Calculated properties

- HfTiVN3 [P3m1]: HSE06 ΔEf -1.5 eV/atom
- Ag8Au2Zn [C2/m]: r2SCAN ΔEf 0.0 eV/atom
- Cs3Mo12O36(AsO4) [I23]: r2SCAN+U ΔEf -2.0 eV/atom
- Ti2Nb5 [C2/m]: HSE06 ΔEf 0.1 eV/atom
- CdBe2S3 [Cc]: r2SCAN ΔEf -1.0 eV/atom
- Bi3Sb2Te2 [C2/m]: LDA (remark: doubtful: it includes the strain energy of another functional's geometry) ΔEf 0.0 eV/atom
- Pd5SnGe2 [I4/mcm]: r2SCAN ΔEf -0.4 eV/atom
- MoW2N3 [Cm]: r2SCAN ΔEf -0.3 eV/atom
- Cs3Rb2NaBr6 [C2/m]: r2SCAN+rVV10 ΔEf -1.9 eV/atom
- V5W4Ru [P4/mmm]: r2SCAN ΔEf -0.2 eV/atom
- Ti6IrHg [Pm-3]: r2SCAN ΔEf -0.4 eV/atom
- Mo2WAl3O12 [C2/m]: r2SCAN ΔEf -2.7 eV/atom
- Mg2ScPd [F-43m]: PBEsol ΔEf -0.4 eV/atom
- BaBeSbH [P3m1]: AM05 ΔEf -0.6 eV/atom
- Ca2Cu7Zn [P-4m2]: r2SCAN ΔEf 0.0 eV/atom
- In3WN5 [Pnma]: r2SCAN ΔEf -0.2 eV/atom
- Mg2ZrCo [P4mm]: r2SCAN ΔEf -0.1 eV/atom
- Sc3Te2Se [C2/m]: r2SCAN ΔEf -1.5 eV/atom
- Rb2CaZnF6 [Fm-3m]: r2SCAN+D3(BJ) ΔEf -3.3 eV/atom
- SnGe4Si5 [I-4]: HSE06 ΔEf 0.0 eV/atom
- ordered HfS1.75Te0.25 [Pm]: LDA (remark: doubtful: it includes the strain energy of another functional's geometry) ΔEf -1.6 eV/atom
- Nb3Co4Ge4 [Immm]: r2SCAN ΔEf -0.3 eV/atom
- MgMnAu2 [P4/mmm]: r2SCAN ΔEf -0.5 eV/atom
- HgGeF6 [R-3]: r2SCAN ΔEf -2.3 eV/atom